Simulation summary

- wolframite-type ScTaO4 (space group P2/c): MACE-MPA-0 (machine-learned potential) conventional cell volume 143.7 Å³, number of atoms in the cell 12
- Hf2Nb2Si3 (space group C2/m, #12): r2SCAN unit-cell volume (14 atoms) 246.9 Å³
- ScTiC (space group R-3m): r2SCAN cell volume (hexagonal axes) 275.8 Å³, number of atoms in the cell 18, volume per atom 15.32 Å³
- Mn4GaTl (space group Cmmm, #65): r2SCAN unit cell volume 156.4 Å³, number of formula units Z 2
- CuInMo2O8 (space group C2/c, #15): r2SCAN cell volume V 547.7 Å³, number of formula units Z 4
- WMo3 (space group Immm): SG4 unit-cell volume 123.7 Å³, number of atoms in the cell 8
- NbNi2Si (space group Fm-3m): PBEsol unit-cell volume 199.1 Å³, number of formula units Z 4, volume per atom 12.45 Å³
- Ra3Co(CN)3 (space group P63/m, #176): r2SCAN unit cell volume 442.8 Å³, number of atoms in the cell 20, volume per atom 22.14 Å³
- Sc3CuGa2 (space group P-3m1, #164): r2SCAN unit cell volume 217.8 Å³, number of atoms in the cell 12, volume per atom 18.15 Å³
- Ga4TeSe3 (space group P3m1, #156): PET-OMAD-S+D3(BJ) (machine-learned potential) conventional cell volume 386.2 Å³, number of atoms in the cell 16
- Mn2Rh5GeB2 (space group P4/mbm, #127): r2SCAN cell volume 250.0 Å³, number of atoms in the cell 20
- MgBe3P2N6 (space group P1, #1): LDA unit cell volume (Z = 1) 100.5 Å³
- Hf3PbN (space group Pm-3m, #221): r2SCAN unit-cell volume 90.35 Å³, number of formula units Z 1
- CdSiBi2 (space group I-42d, #122): PET-OMat-S (machine-learned potential) conventional cell volume (Z = 4) 562.6 Å³, volume per atom 35.16 Å³
- Cd30SiSe32 (space group P-43m, #215): r2SCAN+rVV10 volume of the conventional unit cell 1777 Å³, number of atoms in the cell 63
- B2 ScCu (space group Pm-3m, #221): rev-vdW-DF2 unit cell volume 33.89 Å³, number of atoms in the cell 2
- B1 RbF: LDA volume of the unit cell 163.1 Å³, number of formula units Z 4
- HfInBiSe (space group Cm, #8): r2SCAN+rVV10 volume of the unit cell 4043 Å³, number of atoms in the cell 160
- Sc3C2 (space group C2/m, #12): r2SCAN unit-cell volume (10 atoms) 166.6 Å³
- Zr2ZnGe (space group P21/m, #11): r2SCAN unit cell volume 151.0 Å³, number of formula units Z 2
- ZrTa2Nb2N5 (space group R3m, #160): PET-OMat-S (machine-learned potential) cell volume (hexagonal axes, Z = 3) 335.0 Å³
- Mg2AgAlTe4 (space group I-42m): PBEsol cell volume (Z = 2) 506.0 Å³
- HfTi2 (space group C2/m, #12): PBE conventional cell volume (Z = 4) 229.8 Å³
- AgSn2Bi (space group Cmcm): r2SCAN volume of the unit cell 415.6 Å³, number of atoms in the cell 16
- Cd2GaAsS2 (space group Pmn21, #31): r2SCAN+rVV10 conventional cell volume 578.6 Å³, number of atoms in the cell 24
- Ti2TcPt (space group Fm-3m): r2SCAN unit cell volume (Z = 4) 240.6 Å³
- MgNiAl2 (space group Cmcm, #63): r2SCAN volume of the conventional unit cell 249.0 Å³, number of formula units Z 4
- CsInTe2 (space group C2/c, #15): PBE volume of the unit cell 2927 Å³, number of formula units Z 16
- CaIn4BiSb (space group Cm): LDA unit cell volume 362.4 Å³, number of atoms in the cell 14, volume per atom 25.89 Å³
- Mg15Zn16SnS32 (space group I-4m2, #119): r2SCANh unit cell volume (Z = 2) 2732 Å³
- YNbSi (space group P4/nmm, #129): r2SCAN volume of the conventional unit cell (Z = 2) 124.9 Å³
- CaMg2Bi2 (space group P-3m1, #164): r2SCAN+rVV10 unit cell volume (Z = 1) 148.2 Å³, volume per atom 29.63 Å³